Computed values

r2SCAN+D4 predicts that BiCl3 [Pnma] has a density ρ of 4.92 g cm⁻³ and an E_hull (compound itself excluded from the hull) of -259 meV per atom. In experiments on BiCl3 (phase not stated), the density is 4.75 g/cm³ (298 K).
r2SCAN meta-GGA gives TiCs2SiO5 [C2] a density ρ of 3.86 g cm⁻³, an E_hull (compound itself excluded from the hull) of 36 meV per atom and a cohesive energy of 5.55 eV/atom.
r2SCAN meta-GGA predicts that potassium copper fluoride (K4CuF6) [P-1] has a density ρ of 2.91 g cm⁻³, an E_hull (compound itself excluded from the hull) of 50 meV per atom and a cohesive energy of 3.79 eV/atom.
r2SCAN+rVV10 gives V3Ni4Sb4 [P-43m] a density ρ of 7.44 g cm⁻³, an E_hull (compound itself excluded from the hull) of 68 meV per atom, a cohesive energy of 4.36 eV/atom and a DOS at the Fermi level of 0.70 per eV per atom.